| Formula | Space group | Functional | Remark | Result |
|---|---|---|---|---|
| In4AsN3 | P-43m | PET-MAD-S 1.6 (machine-learned potential) | - | unit cell volume 146.6 Å³; number of formula units Z 1 |
| trigonal TiMo<sub>2</sub>NbS<sub>8</sub> | P3m1 | PBE+D3(BJ) | - | unit cell volume 213.9 Å³; number of atoms in the cell 12 |
| cubic Ag<sub>3</sub>MoTe<sub>4</sub> | P-43m | r²SCAN+rVV10 | - | volume of the conventional unit cell 256.9 Å³; number of formula units Z 1; volume per atom 32.11 Å³ |
| tetragonal Ba<sub>2</sub>LaO<sub>3</sub>F | P4/nmm | DFT-r2SCAN | - | cell volume V 290.0 Å³; number of atoms in the cell 14; volume per atom 20.71 Å³ |
| NaBaNbBiO6 | F-43m | DFT-r2SCAN | - | conventional cell volume 586.4 Å³; number of atoms in the cell 40 |
| orthorhombic ThSiTe | Imm2 | r²SCAN+rVV10 | - | unit cell volume (Z = 4) 319.8 Å³ |
| HfTiTe4 | P2/c | r²SCAN+D3(BJ) | - | cell volume (12 atoms) 346.5 Å³ |
| SrRhO | P42/mmc | DFT-r2SCAN | - | unit cell volume (Z = 2) 108.8 Å³ |
| In2GaAl4P7 | Imm2 | DFT-PBE | - | unit cell volume 624.2 Å³; number of formula units Z 2; volume per atom 22.29 Å³ |
| orthorhombic Er<sub>3</sub>SiSe<sub>2</sub> | Immm | DFT-r2SCAN | - | volume of the unit cell (12 atoms) 281.6 Å³ |
| indium vanadate-I | - | DFT-PBEsol | - | conventional cell volume 662.9 Å³; number of formula units Z 8; volume per atom 13.81 Å³ |
| rhombohedral In<sub>2</sub>Al<sub>5</sub>As<sub>4</sub>Bi<sub>3</sub> | R3m | HISS | - | volume of the unit cell (hexagonal axes) 1163 Å³; number of formula units Z 3 |
| AuCu3-type YTl3 | Pm-3m | DFT-r2SCAN | - | unit cell volume (Z = 1) 105.9 Å³ |
| orthorhombic NH<sub>4</sub>CaCl<sub>3</sub> | Pmc2<sub>1</sub> | DFT-r2SCAN | - | volume of the conventional unit cell (18 atoms) 297.0 Å³ |
| tetragonal PaC<sub>2</sub> (protactinium dicarbide) | I4/mmm | r²SCAN+rVV10 | - | cell volume (Z = 2) 79.38 Å³ |
| trigonal Ga<sub>2</sub>NP | P3m1 | DFT-r2SCAN | - | unit cell volume 62.41 Å³; number of atoms in the cell 4 |
| trigonal ordered In<sub>0.5</sub>Ga<sub>0.5</sub>P | P3m1 | DFT-r2SCAN | - | unit cell volume 91.77 Å³; number of atoms in the cell 4; volume per atom 22.94 Å³ |
| alpha-osmium tetraphosphide | - | DFT-r2SCAN | - | volume of the unit cell 155.2 Å³; number of atoms in the cell 10; volume per atom 15.52 Å³ |
| orthorhombic TiFeH | Pmma | r²SCAN+rVV10 | doubtful: the cells may be in different spin or electronic states, so their differences needn't come from the stated change | volume of the conventional unit cell 55.03 Å³; number of atoms in the cell 6 |
| Ca4GeS5 | I4 | DFT-PBEsol | - | unit cell volume 439.5 Å³; number of atoms in the cell 20 |
| monoclinic ZrO2 | P21/c | MACE-MPA-0 (machine-learned potential) | - | volume of the unit cell 147.7 Å³; number of atoms in the cell 12 |
| Bi2O2S | I4/mmm | MACE-MPA-0 (machine-learned potential) | - | cell volume 178.9 Å³; number of formula units Z 2 |
| trigonal Ta<sub>2</sub>Nb<sub>3</sub>CN<sub>4</sub> | P3m1 | r²SCAN+D3(BJ) | - | unit cell volume 108.3 Å³; number of formula units Z 1; volume per atom 10.83 Å³ |
| NiGeO3 | R-3 | rigid-ion Morse (force field) | - | cell volume V (hexagonal axes) 293.1 Å³; number of atoms in the cell 30; volume per atom 9.768 Å³ |
| PbSrAsSbO6 | F-43m | MACE-MPA-0 (machine-learned potential) | - | volume of the conventional unit cell 558.7 Å³; number of atoms in the cell 40; volume per atom 13.97 Å³ |
| MgGeN2 | P3m1 | PBE+D3(BJ) | - | cell volume V 47.95 Å³; number of atoms in the cell 4 |
| tetragonal MnCm<sub>2</sub>O<sub>4</sub> | I4/mmm | r²SCAN+U | - | conventional cell volume 195.7 Å³; number of atoms in the cell 14 |
| rhombohedral PtPd<sub>2</sub>Ge<sub>4</sub> | R-3m | DFT-PBEsol | - | cell volume (hexagonal axes, Z = 3) 362.3 Å³; volume per atom 17.25 Å³ |
| MgZn2As2 | P-3m1 | r²SCAN+rVV10 | - | unit cell volume (Z = 1) 93.95 Å³ |
| tetragonal Ti<sub>4</sub>MoTe<sub>4</sub> | I4/m | r²SCAN+rVV10 | - | unit cell volume (18 atoms) 402.3 Å³; volume per atom 22.35 Å³ |
| monoclinic Ga<sub>2</sub>Si<sub>2</sub>O<sub>7</sub> | C2/c | r²SCAN+rVV10 | - | unit cell volume (44 atoms) 479.6 Å³; volume per atom 10.90 Å³ |
| tetragonal Au<sub>2</sub>AgAl | P4/mmm | HSE12s | - | volume of the conventional unit cell 67.18 Å³; number of atoms in the cell 4 |